Cs2TlInBr4 (No. 10) | mTASK | computed electronic band gap 4.94 eV
LaGaSe2 (No. 8) | r²SCAN+rVV10 | computed electronic band gap 0.75 eV
RbKZn2P2 (No. 164) | HSE06 | computed electronic band gap 1.61 eV
Bi2InO4F (C2/m) | r2SCAN | computed electronic band gap 2.73 eV
Zr2TiVN4 (No. 139) | r2SCAN (remark: not the ground state; doubtful) | computed electronic band gap 0.00 eV
WTeBr9 (P21/m) | HSE06 | computed electronic band gap 1.06 eV
Rb3Mo2Br9 (No. 194) | HSE06 | computed electronic band gap 3.26 eV
tetragonal Ruddlesden-Popper Sr3Hf2O7 (I4/mmm) | r2SCAN | computed electronic band gap 4.28 eV
krypton (No. 229), at a pressure of 2 GPa | LDA+SOC | computed electronic band gap 6.57 eV; vs measured: Kr (solid, Fm-3m) at ambient pressure: band gap = 11.7 eV
TaNb3Se8 (Pm) | r²SCAN+rVV10 | computed electronic band gap 0.25 eV
Pb2NbO2(SeO3)2Cl (No. 4) | RPBE (remark: it relaxed far from the starting structure) | computed electronic band gap 2.52 eV; vs measured: Pb2NbO2(SeO3)2Cl (monoclinic): band gap = 3.67 eV
Na2Tl3PuO6 (No. 12) | HSE06 | computed electronic band gap 1.99 eV
Nb3TeBr3Cl4 (No. 156) | HSE06 | computed electronic band gap 1.59 eV
ScFe2B2 (No. 139) | r2SCAN | computed electronic band gap 0.00 eV
CoNi3Ge4 (No. 6) | PBEsol | computed electronic band gap 0.00 eV
Ag3TeS (No. 2) | HSE06 | computed electronic band gap 0.00 eV
platinum (No. 139) | HISS | computed electronic band gap 0.00 eV; vs measured: Pt (phase not stated): band gap = 0 eV (a metal, no gap)
Ag5CuS3 (No. 12) | HSE06 | computed electronic band gap 0.60 eV
HfGeI6 (No. 146) | HSE06 | computed electronic band gap 2.83 eV
Y2SiBr2 (No. 166) | HSE06 | computed electronic band gap 0.42 eV
(110)-oriented Ge4C surface (No. 12), slab thickness = 7.2 Å | PBEsol | computed electronic band gap 0.00 eV
BaSr2SiO (P4/mmm) | HSE06 | computed electronic band gap 0.00 eV
Mg2VCl6 (No. 12) | HSE06 | computed electronic band gap 4.62 eV
NiFeS2 (No. 115) | rVV10 | computed electronic band gap 0.00 eV